r²SCAN gives O4 Pd1 Sb1 (Pnc2) a plasma frequency of 0.80 eV, a v<sub>F</sub>,rms of 1.04 ×10⁵ m/s, a figure of merit ρ<sub>0λ</sub> of 90.5 ×10⁻¹⁶ Ω m², a smallest principal plasma frequency of 0.47 eV, an ω<sub>p</sub>,max of 0.95 eV and a ρλ along the most favorable axis of 69.2 ×10⁻¹⁶ Ω m².
r2SCAN with hybrid band edges predicts that the interface between a-BaO and GaN (remark: a learned potential made the glass; this method failed a lab check: barrier for electrons) has a conduction-edge offset (BaO relative to GaN) of 0.654 eV.
r2SCANh predicts that Ca3 Gd1 Li1 O16 Pd11 (Cm) has a crystal density of 7.52 g/cm³ and an energy above the convex hull of competing phases of 8 meV/atom.
r2SCAN+rVV10 predicts that Ba4 O1 Sb1 Te1 (Cmcm) has a total DOS at the Fermi energy calculated with SOC of 0.69 per eV per atom.
r²SCAN gives Ca<sub>2</sub>Pd<sub>6</sub>As (calcium palladium arsenide) (R-3m) an electronic DOS at the Fermi energy of 0.27 per eV per atom.
r2SCAN+rVV10 gives intermetallic In<sub>6</sub>GaBi<sub>4</sub> (P-6m2) an In–Ga nearest-neighbor distance of 3.07 Å and an In–Bi nearest-neighbor distance of 3.09 Å.
r²SCAN predicts that intermetallic Ta<sub>2</sub>Nb<sub>2</sub>In (C2/m) has an elastic constant C<sub>46</sub> of 13.6 GPa.
r²SCAN gives cesium tin iodide (Pnma) a crystal density of 4.44 g/cm³, an energy above the convex hull of competing phases of 6 meV/atom and a cohesive energy per atom of 2.61 eV atom⁻¹.
r²SCAN predicts that A15 Nb3Pt (Pm-3n) has a calculated band-gap energy (incl. SOC) of 0.00 eV. Experiment gives it a band gap of 0 eV (A15, a metal, no gap).
HSE06+SOC predicts that the Ga<sub>0.5</sub>In<sub>0.5</sub>P/Ga<sub>0.0625</sub>Al<sub>0.9375</sub>As heterojunction, pseudomorphic on GaAs(001) has a barrier height for electrons going from Ga0.5In0.5P to Ga0.0625Al0.9375As of -0.016 eV, a barrier height for holes going from Ga0.5In0.5P to Ga0.0625Al0.9375As of 0.044 eV, a calculated bandgap of Ga0.5In0.5P of 1.940 eV and a calculated bandgap of Ga0.0625Al0.9375As of 1.968 eV.
r2SCAN+rVV10 predicts that AgBiMgTe<sub>3</sub> (silver bismuth magnesium telluride) (P2<sub>1</sub>/m) has a mean atomic volume of 29 Å³/atom.
r2SCAN+rVV10 predicts that NH4TlBr3 (P1) has a calculated band gap of 1.6 eV.
r²SCAN predicts that Y2CuZn (P4/mmm) has a resistivity–mean free path product along the worst axis of 15.9 ×10⁻¹⁶ Ω m².
AM05 predicts that LaCoAl5 (P4/mmm) (at 1.5 GPa) has an electronic density of states near the Fermi level (within about 0.2 eV) of 0.274 states/eV per atom.
r2SCAN with HSE06 band edges gives the point defect N<sub>Se</sub> in Al4 C2 S1 Se1 (I-4) (Δμ at the growth limit of lowest defect ΔH<sub>f</sub>) (remark: further charges may be stable) a formation energy with the Fermi level at midgap of 2.56 eV.
HSE gives intermetallic Ta<sub>4</sub>Mn (I4/m) a frequency of the lowest Γ-point optical mode (negative values denote imaginary frequencies) of 116.8 1/cm.
GGA-PBEsol predicts that NaBiPb<sub>2</sub>O<sub>6</sub> (sodium bismuth lead oxide) (P4mm) has a mean atomic volume of 16 Å³/atom.
r²SCAN predicts that intermetallic PuPb<sub>3</sub> (Pm-3m) has a total DOS at the Fermi energy calculated with SOC of 1.03 per eV per atom.
HSE predicts that the (110) surface of SiO2 (Cc) (ending in O over Si, from the bulk band edges) has a surface electron affinity of 2.0 eV. Experimentally, SiO2 (phase not stated) has a surface electron affinity of 0.9 eV.
GGA-PBEsol predicts that Ba1 S1 Se2 (P-42<sub>1</sub>m) (-3% [100] uniaxial strain, lateral dimensions fixed) has a frequency of the lowest Γ-point optical mode (negative values denote imaginary frequencies) of 67.70 1/cm.
r²SCAN gives HfFeIr (Imma) a reflectivity (450 nm) of 57 %, a reflectivity (550 nm) of 56 %, a reflectivity (633 nm) of 58 % and a reflectivity (650 nm) of 58 %.
r²SCAN predicts that Ba<sub>4</sub>In<sub>3</sub>Ge (barium indium germanide) (Pmm2) has a d(log moment)/d(log volume) of 0.28 and a bulk modulus (K) of 25.2 GPa.
r²SCAN predicts that intermetallic Nb<sub>2</sub>Co<sub>5</sub>Ir (Amm2) has a mean atomic volume of 13 Å³/atom.
r²SCAN gives Ge1 In2 S4 (Pnma) a centre of the most intense infrared absorption band of 177 1/cm, a maximum IR mode intensity of 710 km/mol, a sum of infrared (IR) band intensities of 3293 km/mol and a frequency of the highest polar LO mode of 342 1/cm.